First-principles data

Compound, Space group, System, Functional, Conduction band minimum below the vacuum level [eV]
KBiSTe, "R3m, No. 160", "(112̄0) face, film thickness 4.3 Å", HSE12, 2.2
Cs₃Zr₇BCl₂₀, "R3̄c, No. 167", "(0001) face, top layer 5 Cl (out of ZrCl₁₂), then 3 Zr, Cs₃BCl₆, Cl, 3 Zr and ZrCl₁₂, from the bulk band edges", HSE06 hybrid DFT, 3.8